formula, space group, case, method, result
Ga2Sc6N, Fm-3m, -, PBEsol, lowest optical phonon at the zone centre (negative if imaginary) 84.77 cm⁻¹
AgGa5S8, F-43m, -, PBEsol, lowest optical phonon at the zone centre (negative if imaginary) 50.20 cm⁻¹
Mo8NbW, P-1, on the lattice of Mo8CrW, r2SCAN, lowest optical phonon at the zone centre (negative if imaginary) 153.6 cm⁻¹
Au3RbSi, R3m, -, optB88-vdW, lowest optical phonon at the zone centre (negative if imaginary) 37.08 cm⁻¹
LiRh2Zr, P4/mmm, +3.6% shear strain between [110] and [001], HSE06, lowest optical phonon at the zone centre (negative if imaginary) 128.7 cm⁻¹
Mn3B, I-42m, -, MACE-MPA-0 (machine-learned potential), lowest optical phonon at the zone centre (negative if imaginary) -75.96 cm⁻¹
PdNiCuIn, I-4m2, -, MACE-MPA-0 (machine-learned potential), lowest optical phonon at the zone centre (negative if imaginary) 118.6 cm⁻¹
PbCdAgNaO4, I-4, -, PBEsol, lowest optical phonon at the zone centre (negative if imaginary) 32.00 cm⁻¹
ZnPd7Sb2As2, I4/mmm, -, PBEsol, lowest optical phonon at the zone centre (negative if imaginary) 29.50 cm⁻¹
Zn2SnPbTe4, I-4, -, PBEsol, lowest optical phonon at the zone centre (negative if imaginary) 27.41 cm⁻¹
Zr3HfCl8, R3m, -, HSE06+D3, lowest optical phonon at the zone centre (negative if imaginary) 130.1 cm⁻¹
SnCo, P63/mmc, -, SOGGA, lowest optical phonon at the zone centre (negative if imaginary) 152.8 cm⁻¹
zirconium monogermanide (ZrGe), Cmcm, -1.5% biaxial strain in the (001) plane, r2SCAN, lowest optical phonon at the zone centre (negative if imaginary) 104.1 cm⁻¹
KSbF6, R-3, -, r2SCAN, lowest optical phonon at the zone centre (negative if imaginary) 83.50 cm⁻¹; mean electronic relative permittivity 2.011; long-wavelength refractive index (mean over directions) 1.418; birefringence (extraordinary less ordinary index) 0.012
BiSc2LiO6, R3, at 8 GPa, r2SCAN, lowest optical phonon at the zone centre (negative if imaginary) 172.8 cm⁻¹; mean electronic relative permittivity 4.548; long-wavelength refractive index (mean over directions) 2.132; birefringence (extraordinary less ordinary index) -0.071
Cs2GeCl5I, I4mm, -, r2SCAN+D3(BJ), lowest optical phonon at the zone centre (negative if imaginary) 43.66 cm⁻¹; mean electronic relative permittivity 3.183; long-wavelength refractive index (mean over directions) 1.784